DFT results

According to r2SCAN, Sc₄PdPt₂Au (R-3m) has a N(E_F) with SOC of 0.51 per eV per atom. At the r2SCAN level, HfTiAgAu (P4mm) shows a N(E_F) with SOC of 0.54 per eV per atom. At the r2SCAN+rVV10 level, Ac₂Ni₂Se (R-3m) shows a N(E_F) with SOC of 0.85 per eV per atom. According to r2SCAN+rVV10, Tl₃ScPu₃S₈ (R-3m) has a N(E_F) with SOC of 0.62 per eV per atom. At the r2SCAN level, CsCoPu2S4 (Cmcm) shows a N(E_F) with SOC of 0.29 per eV per atom. According to r2SCAN+rVV10, La₃BiTe₂ (Cmmm) has a N(E_F) with SOC of 0.52 per eV per atom. At the r2SCAN level, Hf₂NiPd (C2/m) shows a N(E_F) with SOC of 0.55 per eV per atom. At the r2SCAN+rVV10 level, BiSb2Te3 (P-3m1) shows a N(E_F) with SOC of 0.04 per eV per atom. At the r2SCAN level, Ta5Al (Cmmm) shows a N(E_F) with SOC of 0.98 per eV per atom and a cohesive energy with SOC of 6.95 eV atom⁻¹. At the r2SCAN+rVV10 level, Y₆FeSb₂ (P-62m) shows a N(E_F) with SOC of 0.64 per eV per atom. According to r2SCAN, HfCo₄Ag (F-43m) has a N(E_F) with SOC of 1.02 per eV per atom. At the r2SCAN level, Ti₂FeAu (P4/mmm) shows a N(E_F) with SOC of 0.71 per eV per atom. At the r2SCAN+rVV10 level, Rb3Ce2ThTe6 (C2/m) shows a N(E_F) with SOC of 0.79 per eV per atom. According to r2SCAN, Y₁₂Fe₆Sn (Im-3) has a N(E_F) with SOC of 0.89 per eV per atom. At the r2SCAN level, Ni₂₁Sn₂B₆ (Fm-3m) shows a N(E_F) with SOC of 0.55 per eV per atom. According to r2SCAN+rVV10, Hg₂Tl₂Se (R-3m) has a N(E_F) with SOC of 0.13 per eV per atom. At the r2SCAN level, TaPt₂ (Cmcm) shows a N(E_F) with SOC of 0.36 per eV per atom and a cohesive energy with SOC of 6.73 eV atom⁻¹. At the r2SCAN level, CaPd₄SnP₂ (P4/mmm) shows a N(E_F) with SOC of 0.39 per eV per atom. At the r2SCAN level, NbV₂Sn (P4/mmm) shows a N(E_F) with SOC of 0.49 per eV per atom. At the r2SCAN level, La₂NiRh₃Sb₄ (P-4m2) shows a N(E_F) with SOC of 0.62 per eV per atom. According to r2SCAN, La₂Mg₄NiAu (Amm2) has a N(E_F) with SOC of 0.50 per eV per atom. According to r2SCAN, CaPd₄Bi₂ (P4₂/mnm) has a N(E_F) with SOC of 0.41 per eV per atom. At the r2SCAN level, MgAu₂ZnGa (P3m1) shows a N(E_F) with SOC of 0.22 per eV per atom. At the r2SCAN level, AuHf₄N₃ (P6₃/mmc) shows a N(E_F) with SOC of 0.29 per eV per atom. According to r2SCAN, SrAu₃Zn (I4mm) has a N(E_F) with SOC of 0.40 per eV per atom. According to r2SCAN, Sc₄GeCSb (Cmcm) has a N(E_F) with SOC of 0.68 per eV per atom. At the r2SCAN level, NiPd9Sn2 (P4/mmm) shows a N(E_F) with SOC of 0.68 per eV per atom. According to r2SCAN+rVV10, BaCaIr₂Si₂ (P4mm) has a N(E_F) with SOC of 0.46 per eV per atom. According to r2SCAN, Ba₂Ag₄SbAs₃ (P-4m2) has a N(E_F) with SOC of 0.31 per eV per atom. According to r2SCAN, Mn₂Pd₄GaSn (R-3m) has a N(E_F) with SOC of 0.35 per eV per atom. At the r2SCAN+rVV10 level, Cs3IBr (P21/m) shows a N(E_F) with SOC of 0.21 per eV per atom. According to r2SCAN, BiScTaO6 (P42nm) has a N(E_F) with SOC of 0.19 per eV per atom.